First-principles data

[DFT (r2SCAN)] Ag3Zn2 [Fdd2]: unscreened plasma energy of free electrons = 7.10 eV, least unscreened plasma energy over polarisations = 6.72 eV, plasmonic quality −ε1/ε2 at 633 nm = 0.78, sunlight absorbed by an opaque piece = 23 %, daylight through a 10 nm film = 20 %, width of hyperbolic range = 0.00 eV